First-principles data

CaGeSe2 (space group Pm), p-type carriers by r2SCAN + spin-orbit coupling (remark: The undoped crystal's own electrons and holes change the coefficient by 10 μV/K or more up to 10¹⁸ per cm³ at 900 K, and the second set's often at heavier doping and lower temperature too. Those values hang on the gap, and on giving electrons and holes the same relaxation time. r2SCAN usually makes a gap too narrow. HSE06 gives these bands a gap of 1.05 eV) → thermoelectric power at 300 K and a carrier density of 1e+18 cm⁻³ 363 μV K⁻¹, thermoelectric power at 300 K and a carrier density of 1e+19 cm⁻³ 195 μV K⁻¹, thermoelectric power at 300 K and a carrier density of 1e+20 cm⁻³ 108 μV K⁻¹, thermoelectric power at 300 K and a carrier density of 1e+21 cm⁻³ 36 μV K⁻¹
Hf2TiPt4Sb4 (space group I-42m), p-type carriers by r2SCAN + spin-orbit coupling (remark: The undoped crystal's own electrons and holes change the coefficient by 10 μV/K or more up to 10¹⁸ per cm³ at 900 K, and the second set's often at heavier doping and lower temperature too. Those values hang on the gap, and on giving electrons and holes the same relaxation time. HSE06 gives these bands a gap of 1.19 eV) → thermoelectric power at 300 K and a carrier density of 1e+18 cm⁻³ 568 μV K⁻¹, thermoelectric power at 300 K and a carrier density of 1e+19 cm⁻³ 370 μV K⁻¹, thermoelectric power at 300 K and a carrier density of 1e+20 cm⁻³ 181 μV K⁻¹, thermoelectric power at 300 K and a carrier density of 1e+21 cm⁻³ 53 μV K⁻¹
LaYZr2O7 (space group Imma), p-type carriers by r2SCAN + spin-orbit coupling → thermoelectric power at 300 K and a carrier density of 1e+18 cm⁻³ 697 μV K⁻¹, thermoelectric power at 300 K and a carrier density of 1e+19 cm⁻³ 500 μV K⁻¹, thermoelectric power at 300 K and a carrier density of 1e+20 cm⁻³ 314 μV K⁻¹, thermoelectric power at 300 K and a carrier density of 1e+21 cm⁻³ 149 μV K⁻¹
HfAuGa (space group P-6m2), p-type carriers by HSE06 + spin-orbit coupling → thermoelectric power at 300 K and a carrier density of 1e+18 cm⁻³ -14 μV K⁻¹, thermoelectric power at 300 K and a carrier density of 1e+19 cm⁻³ -14 μV K⁻¹, thermoelectric power at 300 K and a carrier density of 1e+20 cm⁻³ -14 μV K⁻¹, thermoelectric power at 300 K and a carrier density of 1e+21 cm⁻³ 1 μV K⁻¹